{"compound": "hexagonal La2O3", "space_group": "P-3m1", "system": "N on O's site next to Sr on La's site", "method": "r2SCAN meta-GGA", "remark": "the host may rearrange around N_O–Sr_La(+2); the host may rearrange around N_O–Sr_La(+1)", "transition level above valence band (+2/+1) [eV]": 1.25}
{"compound": "orthorhombic Mg4Se3S", "space_group": "Pmn21", "system": "F_{S}", "method": "HSE06 hybrid DFT", "transition level above valence band (+1/0) [eV]": 3.03, "transition level below conduction band (+1/0) [eV]": 0.83, "transition level above valence band (0/-1) [eV]": 3.29, "transition level below conduction band (0/-1) [eV]": 0.57}
{"compound": "brannerite-type MgV2O6", "system": "Mg_{V}", "method": "HSE06 hybrid DFT", "transition level above valence band (+3/+2) [eV]": 0.31, "transition level below conduction band (+3/+2) [eV]": 3.85, "transition level above valence band (0/-1) [eV]": 2.64, "transition level below conduction band (0/-1) [eV]": 1.52, "transition level above valence band (-1/-2) [eV]": 2.83, "transition level below conduction band (-1/-2) [eV]": 1.32}
{"compound": "orthorhombic CoSbS3", "space_group": "Pnma", "system": "N_{S}, 4c site (0.28, 0.25, 0.21)", "method": "r2SCAN with HSE06 band edges", "transition level above valence band (0/-1) [eV]": 0.01, "transition level below conduction band (0/-1) [eV]": 1.04}
{"compound": "orthorhombic GeO", "space_group": "Pca21", "system": "V_{O}", "method": "HSE06 hybrid DFT", "transition level above valence band (+2/+1) [eV]": 0.04, "transition level below conduction band (+2/+1) [eV]": 2.67, "transition level above valence band (+1/0) [eV]": 0.39, "transition level below conduction band (+1/0) [eV]": 2.32, "transition level above valence band (0/-2) [eV]": 1.82, "transition level below conduction band (0/-2) [eV]": 0.89}
{"compound": "rhombohedral lithium niobium oxide (LiNbO2)", "space_group": "R3m", "system": "F_{O}, crystallographic site 3a located at 0, 0, 0.42", "method": "r2SCAN with HSE06 band edges", "remark": "further charges may be stable", "transition level above valence band (+1/0) [eV]": 1.32, "transition level below conduction band (+1/0) [eV]": 1.13, "transition level above valence band (0/-1) [eV]": 1.50, "transition level below conduction band (0/-1) [eV]": 0.94}
{"compound": "titanite-type CaGe2O5", "space_group": "C2/c", "system": "H_{i}", "method": "r2SCAN with HSE06 band edges", "transition level above valence band (+1/-1) [eV]": 4.15, "transition level below conduction band (+1/-1) [eV]": 0.47}
{"compound": "tetragonal silver copper aluminum selenide (AgCuAl2Se4)", "space_group": "I-42m", "system": "H_{i}", "method": "HSE06 hybrid DFT", "transition level above valence band (+1/-1) [eV]": 0.86, "transition level below conduction band (+1/-1) [eV]": 0.89}
{"compound": "hexagonal perovskite Ba5Ta4O15", "system": "V_{Ta}, crystallographic site 2d, x/a = 1/3, y/b = 2/3, z/c = 0.9", "method": "r2SCAN with HSE06 band edges", "remark": "further charges may be stable", "transition level above valence band (+1/0) [eV]": 0.69, "transition level below conduction band (+1/0) [eV]": 3.84, "transition level above valence band (0/-2) [eV]": 1.38, "transition level below conduction band (0/-2) [eV]": 3.15, "transition level above valence band (-2/-5) [eV]": 1.43, "transition level below conduction band (-2/-5) [eV]": 3.10}
{"compound": "Na3Cd2AsO6", "space_group": "C2/m", "system": "Cd vacancy", "method": "r2SCAN with HSE06 band edges", "transition level above valence band (-1/-2) [eV]": 1.76, "transition level below conduction band (-1/-2) [eV]": 1.20}
{"compound": "Ba3Sb2S7", "space_group": "C2/c", "system": "Ba vacancy, site 8f at 0.13 0.26 0.44", "method": "r2SCAN+rVV10 with HSE06 band edges", "remark": "further charges may be stable", "transition level above valence band (0/-2) [eV]": 1.17, "transition level below conduction band (0/-2) [eV]": 1.61}
{"compound": "NbSbO4", "space_group": "Pna21", "system": "N on O's site, site 4a at 0.15 0.83 0.84", "method": "HSE06 hybrid DFT", "transition level above valence band (0/-1) [eV]": 0.78, "transition level below conduction band (0/-1) [eV]": 2.95}
{"compound": "orthorhombic lanthanum copper hafnium nitride (LaCuHf2N4)", "space_group": "Cmcm", "system": "H_{i}", "method": "r2SCAN with HSE06 band edges", "transition level above valence band (+1/0) [eV]": 1.00, "transition level below conduction band (+1/0) [eV]": 0.00}
{"compound": "orthorhombic lutetium tungsten oxide (Lu2WO6)", "space_group": "P212121", "system": "Mg_{Lu}, crystallographic site 4a located at 0.01, 0.1, 0.47", "method": "HSE06 hybrid DFT", "transition level above valence band (+1/-1) [eV]": 1.13, "transition level below conduction band (+1/-1) [eV]": 3.83}
{"compound": "tetragonal zinc gallium selenide (ZnGa2Se4)", "space_group": "P-42m", "system": "Se_{Zn}", "method": "DD-RSH-CAM", "transition level above valence band (-1/-2) [eV]": 2.22, "transition level below conduction band (-1/-2) [eV]": 0.38}
{"compound": "B-Nb2O5", "system": "H_{i}", "method": "r2SCAN with HSE06 band edges", "remark": "further charges may be stable", "transition level above valence band (+1/0) [eV]": 3.62, "transition level below conduction band (+1/0) [eV]": 0.45}
{"compound": "beta-Ga2O3", "space_group": "C2/m", "system": "Ti on Ga's site next to interstitial H", "method": "HSE06 hybrid DFT", "transition level above valence band (+2/+1) [eV]": 3.13, "transition level below conduction band (+2/+1) [eV]": 1.05}
{"compound": "monoclinic aluminum selenide (Al2Se3)", "space_group": "Cc", "system": "Si_{Al}, crystallographic site 4a located at 0.16, 0.4, 0.49", "method": "HSE06 hybrid DFT", "transition level above valence band (+1/-1) [eV]": 1.70, "transition level below conduction band (+1/-1) [eV]": 1.19}
{"compound": "non-crystalline Al2MgO4", "system": "C_{i}, ⟨…⟩ over sites", "method": "HSE06 hybrid DFT", "remark": "this method failed its lab check; a learned potential made the glass", "transition level above valence band (+3/+2) [eV]": 0.81, "transition level below conduction band (+3/+2) [eV]": 4.36, "transition level above valence band (+2/+1) [eV]": 3.52, "transition level below conduction band (+2/+1) [eV]": 1.65, "transition level above valence band (+1/0) [eV]": 3.09, "transition level below conduction band (+1/0) [eV]": 2.09}
{"compound": "tetragonal YPS4", "space_group": "I41/acd", "system": "F_{S}, 32g (0.09, 0.11, 0.0)", "method": "HSE06 hybrid DFT", "transition level above valence band (+1/-1) [eV]": 1.83, "transition level below conduction band (+1/-1) [eV]": 1.38}
{"compound": "GeAsSe", "space_group": "Pnna", "system": "Br on Se's site", "method": "DD-RSH-CAM", "remark": "further charges may be stable", "transition level above valence band (+1/-1) [eV]": 1.74, "transition level below conduction band (+1/-1) [eV]": 0.82}
{"compound": "monoclinic ZrO2", "space_group": "P21/c", "system": "Ga_{Zr}–C_{O} pair", "method": "PBE0", "transition level above valence band (+3/+2) [eV]": 3.52, "transition level above valence band (+2/+1) [eV]": 3.57, "transition level above valence band (+1/-3) [eV]": 3.84}
{"compound": "monoclinic Mg2TeSe", "space_group": "Cm", "system": "Se_{i}", "method": "HSE06 hybrid DFT", "remark": "further charges may be stable", "transition level above valence band (0/-2) [eV]": 2.31, "transition level below conduction band (0/-2) [eV]": 0.70}
{"compound": "rhombohedral InGeSe", "space_group": "R-3m", "system": "Cl_{Se}", "method": "r2SCAN+rVV10 with HSE06 band edges", "transition level above valence band (+1/0) [eV]": 0.74, "transition level below conduction band (+1/0) [eV]": 0.01}